Computed values

[DFT (r2SCAN)] BiRhO3 (C2/m): unit-cell volume (20 atoms) = 264.0 Å³, volume per atom = 13.20 Å³
[r2SCAN+rVV10] trigonal BSe2Zr2 (P-3m1, trigonal): unit cell volume = 103.1 Å³, number of formula units Z = 1
[DFT (r2SCAN)] trigonal CoFe2 (P-3m1, trigonal): cell volume V = 68.52 Å³, number of formula units Z = 2, volume per atom = 11.42 Å³
[SevenNet-0 (machine-learned potential)] orthorhombic HfO6Sr2Ti (Pmm2, orthorhombic): conventional cell volume = 134.2 Å³, number of atoms in the cell = 10
[rev-vdW-DF2] MoW3Te8 (Imm2): cell volume V = 610.5 Å³, number of atoms in the cell = 24
[DFT (r2SCAN)] monoclinic C5Ta2Zr4 (C2/m, monoclinic): unit cell volume = 295.9 Å³, number of atoms in the cell = 22
[rigid-ion Morse (force field)] trigonal GeMg4O8Si (P3m1, trigonal): unit-cell volume = 155.3 Å³, number of formula units Z = 1
[PET-OMat-S (machine-learned potential)] trigonal CoCuIrRh (P3m1, trigonal): volume of the unit cell = 52.55 Å³, number of formula units Z = 1
[DFT-PBE] Be2PO2F5 (C2): cell volume = 1031 Å³, number of formula units Z = 4, volume per atom = 25.78 Å³
[DFT-PBEsol] B1 MgO: cell volume = 74.60 Å³, number of formula units Z = 4
[DFT (r2SCAN)] Ba4AgHgGeSb (R3m): unit-cell volume (hexagonal axes) = 846.2 Å³, number of atoms in the cell = 24
[DFT (LDA)] monoclinic AsISe (P21/m, monoclinic): unit cell volume (Z = 2) = 169.3 Å³
[SevenNet-0 (machine-learned potential)] monoclinic MgRb2S4Zn2 (C2/m, monoclinic): conventional cell volume = 439.0 Å³, number of atoms in the cell = 18, volume per atom = 24.39 Å³
[hybrid DFT (HSE06)] orthorhombic CNTi2Zr2 (Cmmm, orthorhombic): cell volume V (Z = 2) = 172.4 Å³
[r2SCAN+U+rVV10] monoclinic Cl6CrIn2Tl (P21/c, monoclinic): conventional cell volume (Z = 2) = 534.4 Å³
[PET-OMat-S (machine-learned potential)] monoclinic Ba2MgSe6SrZn2 (C2/m, monoclinic): conventional cell volume (Z = 2) = 687.6 Å³